Be (P63/mmc): calculated and measured properties

Resistivity at 300 K. Calculations give 3.478 μΩ cm with GGA-PBEsol and 3.157 μΩ cm with r²SCAN. In the lab it is 4 μΩ cm (hexagonal).

Shear modulus. Calculations give 157 GPa with optB86b-vdW, 157 GPa with BEEF-vdW, 161 GPa with revTPSS, 170 GPa with r²SCAN+D4, 168 GPa with HSE06, 174.3 GPa with r²SCAN+D3(BJ), 158 GPa with GGA-PBE, 158.4 GPa with GGA-PBEsol, 160 GPa with AM05, 168 GPa with LDA, 158 GPa with vdW-DF3-opt2, 166 GPa with PBE0, 154 GPa with vdW-DF-cx and 170 GPa with HSEsol. Experiment gives 145 GPa (polycrystal, high-purity block, ultrasonic), 150 GPa (polycrystal) and 147 GPa (isotropic).

C66. Calculations give 141 GPa with optB86b-vdW, 148 GPa with SCAN, 154 GPa with LAK, 140 GPa with vdW-DF-cx, 143 GPa with GGA-PBE, 139 GPa with revPBE, 151 GPa with LDA, 152 GPa with r²SCAN+rVV10, 139 GPa with optB88-vdW, 159 GPa with r²SCAN+D3, 149 GPa with r²SCAN, 150 GPa with HSEsol, 141 GPa with rev-vdW-DF2 and 142 GPa with PBE0. Experiment gives 136 GPa (single crystal).

Transverse speed of sound. Calculations give 9.375 km/s with r²SCAN, 8.3 km/s with MACE-MPA-0 (machine-learned potential), 9.109 km/s with GGA-PBE, 8.154 km/s with PET-OMat-S (machine-learned potential), 8.998 km/s with rev-vdW-DF2, 5.73 km/s with SevenNet-l3i5 (machine-learned potential), 9.118 km/s with GGA-PBEsol, 9.47 km/s with r²SCAN+D3(BJ) and 8.359 km/s with PET-OMAD-S (machine-learned potential). In the lab it is 8.85 km/s (293 K).

Entropy at 300 K. Calculations give 8.869 J/(K mol Be) with GGA-PBE, 8.775 J/(K mol Be) with GGA-PBEsol, 8.479 J/(K mol Be) with r²SCAN and 8.97 J/(K mol Be) with PET-OMAD-S (machine-learned potential). Measurements give 2.28 cal/(mol K) (standard entropy), 10 J/(mol K) (standard entropy, 298 K), 9.5 J/(mol K) (standard entropy, hcp, 298 K) and 9.44 J/(mol K) (standard entropy, 298 K).

Bulk modulus. Calculations give 117 GPa with PBEsol, Reuss's bound at 300 K, on the crystal relaxed again in that, 126 GPa with rVV10, 123 GPa with RPA, on the r²SCAN structure, 125 GPa with HSE06, 132 GPa with LDA, 126 GPa with HSEsol, 124.2 GPa with GGA-PBEsol, 121 GPa with BLYP, 124 GPa with vdW-DF2, 124 GPa with B3LYP, 125 GPa with r²SCAN+rVV10, 125 GPa with PBE0, 125 GPa with BEEF-vdW and 114 GPa with PET-MAD, Reuss's bound at 300 K, on a structure that the potential relaxed and DFT didn't. Measurements give 119 GPa (isothermal), 115 GPa (hcp), 110 GPa (hcp, 298 K, annealed) and 115.1 GPa.

C11. Calculations give 329.7 GPa with r²SCAN, 310 GPa with B3LYP, 303 GPa with RPBE, 305 GPa with BEEF-vdW, 317.8 GPa with GGA-PBEsol, 316.1 GPa with GGA-PBE, 322 GPa with HSE06, 346 GPa with r²SCAN+D3, 334 GPa with r²SCAN+D4, 320 GPa with rVV10, 334 GPa with LDA, 331 GPa with r²SCAN+rVV10, 299.7 GPa with rev-vdW-DF2 and 317 GPa with PBE0. Measurements give 292.3 GPa (single crystal, 298 K, adiabatic), 288.8 GPa (hcp, single crystal, 298 K, adiabatic) and 292 GPa (single crystal).

C13. Calculations give 11.9 GPa with BEEF-vdW, 6.9 GPa with HSEsol, -0.2 GPa with r²SCAN+D3, 32.03 GPa with PET-OMAD-S (machine-learned potential), 10.43 GPa with GGA-PBEsol, 8.4 GPa with HSE06, 8.9 GPa with revTPSS, 3.59 GPa with r²SCAN, 11.9 GPa with SCAN, 5.9 GPa with PBE0, 13.16 GPa with GGA-PBE, 8.3 GPa with AM05, 12.3 GPa with LDA and 5.6 GPa with OFR2. Measurements give 14 GPa (hcp, single crystal).

Longitudinal speed of sound. Calculations give 13.13 km/s with rev-vdW-DF2, 13.4 km/s with MACE-MPA-0 (machine-learned potential), 12.31 km/s with PET-OMat-S (machine-learned potential), 13.53 km/s with r²SCAN, 12.47 km/s with PET-OMAD-S (machine-learned potential), 10.74 km/s with SevenNet-l3i5 (machine-learned potential), 13.29 km/s with GGA-PBE, 13.64 km/s with r²SCAN+D3(BJ) and 13.27 km/s with GGA-PBEsol. Experiment gives 12890 m/s, or 12.89 km/s (293 K), 12720 m/s, or 12.72 km/s (hcp, 293 K), 12800 m/s, or 12.8 km/s (293 K) and 12.5 km/s.

Electron-phonon coupling. Calculations give 0.164 with GGA-PBEsol and 0.168 with r²SCAN. Measurements give 0.23 (by McMillan's formula) and 0.24 (crystalline state).